AMSET (on r2SCAN's bands) run on B9 Mg1 N1 (R-3m) finished: mobility of electrons in the photodiode = 49.2 cm²/(V s), mobility of holes in the photodiode = 21.1 cm²/(V s)